First-principles data

compound & functional & remark & result & experimental value \\
\hline
rosiaite-type PbSb₂O₆(101̄1)/orthorhombic Ta₃N₅(001) & r2SCAN+rVV10 with HSE06 band edges & - & valence-band edge of PbSb₂O₆ above that of Ta₃N₅ -1.27 eV; conduction-band edge of PbSb₂O₆ above that of Ta₃N₅ -0.293 eV & - \\
cubic CdSe(110)/orthorhombic SrH₂(011) & r2SCAN+rVV10 with HSE06 band edges & - & valence-band edge of CdSe above that of SrH₂ 1.05 eV; conduction-band edge of CdSe above that of SrH₂ -1.77 eV & - \\
F-43m CdSe(110) on Fm-3m CaO(100) & r2SCAN+rVV10 with HSE06 band edges & - & valence-band edge of CdSe above that of CaO 0.609 eV; conduction-band edge of CdSe above that of CaO -3.31 eV & - \\
cubic GaSb(100)/hexagonal YCuO₂(112̄2) & r2SCAN+rVV10 with HSE06 band edges & - & valence-band edge of GaSb above that of YCuO₂ 2.24 eV; conduction-band edge of GaSb above that of YCuO₂ -1.07 eV & - \\
tetragonal ZnGa₂Se₄(100)/hexagonal ZnO(112̄0) & r2SCAN+rVV10 with HSE06 band edges & - & valence-band edge of ZnGa₂Se₄ above that of ZnO -0.550 eV; conduction-band edge of ZnGa₂Se₄ above that of ZnO -0.643 eV & - \\
Fm-3m NaBr(100) on P42/mnm FeGa3(001) & r2SCAN+rVV10 with HSE06 band edges & - & valence-band edge of NaBr above that of FeGa₃ -2.89 eV; conduction-band edge of NaBr above that of FeGa₃ 1.52 eV & - \\
cubic ZnAl₂O₄(110)/cubic MgAl₂O₄(110) & r2SCAN+rVV10 with HSE06 band edges & - & valence-band edge of ZnAl₂O₄ above that of MgAl₂O₄ 0.51 eV; conduction-band edge of ZnAl₂O₄ above that of MgAl₂O₄ -0.72 eV & - \\
P63mc BeO(11-20) on F-43m InSb(110) & r2SCAN+rVV10 with HSE06 band edges & - & valence-band edge of BeO above that of InSb -4.01 eV; conduction-band edge of BeO above that of InSb 5.37 eV & - \\
TiO₂(110) (P4₂/mnm)/orthorhombic Cs₂P₃(111) & r2SCAN+rVV10 with HSE06 band edges & - & valence-band edge of TiO₂ above that of Cs₂P₃ -2.80 eV; conduction-band edge of TiO₂ above that of Cs₂P₃ -0.81 eV & - \\
cubic Rb₂Te(111)/tetragonal KAlF₄(001) & r2SCAN+rVV10 with HSE06 band edges & - & valence-band edge of Rb₂Te above that of KAlF₄ 6.27 eV; conduction-band edge of Rb₂Te above that of KAlF₄ -0.909 eV & - \\
tetragonal InGaAs₂(001) [zincblende (100)]/tetragonal MgSiAs₂(001), lattice match 2 & r2SCAN+rVV10 with dielectric-dependent hybrid r2SCAN band edges & not checked against measurements & valence-band edge of InGaAs₂ above that of MgSiAs₂ 0.55 eV; conduction-band edge of InGaAs₂ above that of MgSiAs₂ -0.84 eV & - \\
benitoite-type BaTiSi₃O₉(112̄0)/tetragonal Ba₂CaWO₆(101) & r2SCAN+rVV10 with HSE06 band edges & - & valence-band edge of BaTiSi₃O₉ above that of Ba₂CaWO₆ -1.70 eV; conduction-band edge of BaTiSi₃O₉ above that of Ba₂CaWO₆ -0.877 eV & - \\
orthorhombic CaZrO₃(100)/cubic SiGe(110) & r2SCAN+rVV10 with HSE06 band edges & - & valence-band edge of CaZrO₃ above that of SiGe -3.99 eV; conduction-band edge of CaZrO₃ above that of SiGe 0.630 eV & - \\
tetragonal CdSnP₂(110)/tetragonal InGaAs₂(112) [zincblende (110)], lattice match 2 & r2SCAN+rVV10 with HSE06 band edges & not checked against measurements & valence-band edge of CdSnP₂ above that of InGaAs₂ -0.45 eV; conduction-band edge of CdSnP₂ above that of InGaAs₂ 0.19 eV & - \\
tetragonal BaTe₃(001)/orthorhombic InGaN₂(100) [wurtzite (11-20)] & r2SCAN+rVV10 with HSE06 band edges & - & valence-band edge of BaTe₃ above that of InGaN₂ 0.18 eV; conduction-band edge of BaTe₃ above that of InGaN₂ -0.03 eV & - \\
Pm-3m SrTiO3(110) on P42/mnm SnO2(110) & r2SCAN+rVV10 with HSE06 band edges & - & valence-band edge of SrTiO₃ above that of SnO₂ 0.93 eV; conduction-band edge of SrTiO₃ above that of SnO₂ 1.41 eV & the interface of SnO2 with SrTiO3: valence band offset 0.85 eV (SrTiO3's edge is the higher) \\
tetragonal ZnGeAs₂(100)/tetragonal MgSiAs₂(100), lattice match 3 & r2SCAN+rVV10 & not checked against measurements & valence-band edge of ZnGeAs₂ above that of MgSiAs₂ 0.67 eV; conduction-band edge of ZnGeAs₂ above that of MgSiAs₂ -0.18 eV & - \\
F-43m GaP(110) on I-42d ZnSnP2(110) & r2SCAN+rVV10 with HSE06 band edges & not checked against measurements & valence-band edge of GaP above that of ZnSnP₂ -0.17 eV; conduction-band edge of GaP above that of ZnSnP₂ 0.33 eV & - \\
P42/mnm GeO2(100) on C2/c LuNbO4(010) & r2SCAN+rVV10 with HSE06 band edges & - & valence-band edge of GeO₂ above that of LuNbO₄ -0.852 eV; conduction-band edge of GeO₂ above that of LuNbO₄ -2.31 eV & - \\
InSe(0001) (P6₃/mmc)/tetragonal Sr₂ZnN₂(110) & r2SCAN+rVV10 with HSE06 band edges & - & valence-band edge of InSe above that of Sr₂ZnN₂ -0.90 eV; conduction-band edge of InSe above that of Sr₂ZnN₂ -1.40 eV & - \\
zircon-type TbAsO₄(100)/trigonal HfS₂(0001) & r2SCAN+rVV10 with HSE06 band edges & 4f levels left out & valence-band edge of TbAsO₄ above that of HfS₂ -1.98 eV; conduction-band edge of TbAsO₄ above that of HfS₂ 2.18 eV & - \\
hexagonal GaN(112̄0)/columbite MgNb₂O₆(100) & r2SCAN+rVV10 with HSE06 band edges & - & valence-band edge of GaN above that of MgNb₂O₆ 1.99 eV; conduction-band edge of GaN above that of MgNb₂O₆ 0.00827 eV & - \\
zinc-blende BeTe(110)/stannite Ag₂ZnSnS₄(001) & r2SCAN+rVV10 with HSE06 band edges & - & valence-band edge of BeTe above that of Ag₂ZnSnS₄ -0.56 eV; conduction-band edge of BeTe above that of Ag₂ZnSnS₄ 0.50 eV & - \\
P3121 BaZnO2(0001) on P63/mmc MoTe2(0001) & r2SCAN+rVV10 with HSE06 band edges & - & valence-band edge of BaZnO₂ above that of MoTe₂ -0.32 eV; conduction-band edge of BaZnO₂ above that of MoTe₂ 2.45 eV & - \\
zinc-blende ZnTe(100)/cubic InAs(100), lattice match 3 & r2SCAN+rVV10 & - & valence-band edge of ZnTe above that of InAs 0.26 eV & - \\
Fm-3m Mg2Si(111) on P63/mmc WSe2(0001) & r2SCAN+rVV10 with HSE06 band edges & - & valence-band edge of Mg₂Si above that of WSe₂ 1.04 eV; conduction-band edge of Mg₂Si above that of WSe₂ 0.166 eV & - \\
P63mc PbI2(0001) on Pnma SnSe(100) & r2SCAN+rVV10 with HSE06 band edges & - & valence-band edge of PbI₂ above that of SnSe -1.80 eV; conduction-band edge of PbI₂ above that of SnSe -0.583 eV & - \\
P-3m1 Ge2Sb2Te5(0001) on C2/m Lu2Si2O7(010) & r2SCAN+rVV10 with HSE06 band edges & - & valence-band edge of Ge₂Sb₂Te₅ above that of Lu₂Si₂O₇ 2.18 eV; conduction-band edge of Ge₂Sb₂Te₅ above that of Lu₂Si₂O₇ -4.21 eV & - \\
rhombohedral Bi₂Te₂S(0001)/cubic InP(111)B & r2SCAN+rVV10 with HSE06 band edges & - & valence-band edge of Bi₂Te₂S above that of InP 0.673 eV; conduction-band edge of Bi₂Te₂S above that of InP -0.475 eV & - \\
cubic Ca₃BiN(110)/orthorhombic PbZrO₃(100) & r2SCAN+rVV10 with HSE06 band edges & - & valence-band edge of Ca₃BiN above that of PbZrO₃ 2.73 eV & - \\
cubic RbI(110)/trigonal SnSe₂(0001) & r2SCAN+rVV10 with HSE06 band edges & - & valence-band edge of RbI above that of SnSe₂ 0.135 eV; conduction-band edge of RbI above that of SnSe₂ 3.47 eV & - \\
tetragonal InGaP₂(100) [zincblende (110)]/tetragonal AlInAs₂(112) [zincblende (110)], lattice match 3 & r2SCAN+rVV10 with HSE06 band edges & not checked against measurements & valence-band edge of InGaP₂ above that of AlInAs₂ -0.23 eV; conduction-band edge of InGaP₂ above that of AlInAs₂ 0.15 eV & - \\